Crystal, Space group, Functional, Result
P1 Rh1 Sr1, "P2_13, No. 198", r2SCAN, cell volume (12 atoms) 254.0 Å³
Tl2ZnBr4, P21, r2SCAN, cell volume 471.8 Å³; number of atoms in the cell 14
Bi2 Sn1 Te4, "Cmme, No. 67", PET-OMAD-S (machine-learned potential), cell volume (Z = 4) 949.7 Å³
Co5 Ga4 Ho1 Mn4, "I4/mcm, No. 140", PBE, cell volume (56 atoms) 768.9 Å³; volume per atom 13.73 Å³
Ba1 O9 V4, "P4/n, No. 85", r2SCAN+U, cell volume 412.4 Å³; number of atoms in the cell 28; volume per atom 14.73 Å³
vanadium(IV) oxychloride (VOCl2), "Imm2, No. 44", r2SCAN, cell volume (8 atoms) 157.4 Å³
HFeS2, Pnnm, WC, cell volume (Z = 2) 92.94 Å³
Na5CrF8, R-3m, PBE+U, "cell volume (hexagonal axes, Z = 3) 623.3 Å³; volume per atom 14.84 Å³"
Hg1 Ta3 Ti1, "P4/nmm, No. 129", r2SCAN, cell volume (Z = 2) 183.1 Å³; volume per atom 18.31 Å³
As2 K1 Sn2, "R-3m, No. 166", PET-MAD-S 1.6 (machine-learned potential), "cell volume (hexagonal axes, Z = 3) 422.1 Å³"
B5 P1 Sm1, "P4mm, No. 99", MACE-MPA-0 (machine-learned potential), cell volume (7 atoms) 83.10 Å³
AlB2-type hafnium diboride, -, PW91, cell volume (Z = 1) 29.96 Å³
PbGeSi10, Cm, MACE-MPA-0 (machine-learned potential), cell volume (24 atoms) 529.5 Å³
In2 Pd1, "Fddd, No. 70", r2SCAN, cell volume (Z = 16) 983.5 Å³
Ag1 Al1, "P2_13, No. 198", r2SCAN, cell volume 133.0 Å³; number of formula units Z 4
stannite-type Cu2ZnSiTe4, -, HSE06, cell volume (Z = 2) 428.3 Å³